LiH3As2O7 (C2/m) / DFT (r2SCAN) / rate of change of the band gap with pressure: 65.6 meV/GPa / calculated dE_g/d ln V: -2.76 eV / calculated rate of change of the minimum vertical gap with the natural logarithm of volume: -4.05 eV / K: 42.1 GPa
In2Sc2La (P4/mbm) / DFT (r2SCAN) / Vzz at the La nucleus: 18.5 ×10²¹ V/m² / electric field gradient asymmetry η at the lanthanum nucleus: 0.00 / magnitude of e²qQ/h at the La site: 91.9 MHz / max. NQR freq. (La): 19.7 MHz / Vzz at the Sc nucleus: 0.47 ×10²¹ V/m² / electric field gradient asymmetry η at the scandium nucleus: 0.81
MgLa2O2 (I4/mmm) / SevenNet-l3i5 (machine-learned potential) / softest optical mode frequency at q = 0 (negative if unstable): 100.1 cm-1
Al2Fe (Fddd) / SOGGA / V/N: 13 Å³/atom
MgAg4Al3 (C2/m) / DFT (r2SCAN) / absorption cross section per particle volume (C_abs/V) for a small sphere immersed in water, 400 to 700 nm: 9.8 μm²/μm³ / absorption cross section per particle volume (C_abs/V) for a small sphere immersed in water, 700 to 1350 nm: 3.7 μm²/μm³
AlCsO2 (100) (Fd-3m) / DFT (r2SCAN) / surface energy σ: 1.2 J/m^2
Ti3Zr (Cmcm) / DFT (r2SCAN) / Re(ε) at 633 nm: 0.08 / imaginary dielectric function ε2(633 nm): 31
CsH4AlO2F4 (C2/c), neutral H vacancy (site 2 of 2), calculated in a cell of 24 atoms / MS1 / calculated widest DOS gap near the Fermi level EF: 5.304 eV / calculated gap between the highest occupied and lowest unoccupied levels: 1.863 eV